Ga2Cu2Se3S (space group Pm) by hybrid DFT (HSE06) => unit cell volume 170.4 Å³, number of atoms in the cell 8
rhombohedral NbLiO3 (space group R3c) by vdW-DF2 => unit cell volume (hexagonal axes, 30 atoms) 342.7 Å³, volume per atom 11.42 Å³
AgCsSe (space group Cmcm) by PET-MAD-S 1.6+D3(BJ) (machine-learned potential) => unit cell volume 465.6 Å³, number of atoms in the cell 12
(SeOF3)(PF6) (space group Pnma) by r²SCAN+rVV10 => unit cell volume 599.0 Å³, number of atoms in the cell 48
HfCrCuS4 (space group P2) by DFT (r2SCAN) => unit cell volume (14 atoms) 259.1 Å³
Sn2GaIr2 (space group P6_3/mmc) by DFT (r2SCAN) => unit cell volume 196.4 Å³, number of formula units Z 2
ZnAuLu2 (space group Pm) by DFT-PBEsol => unit cell volume (4 atoms) 84.32 Å³
Ti2PtRh (space group P4/mmm) by SevenNet-l3i5 (machine-learned potential) => unit cell volume (Z = 1) 62.48 Å³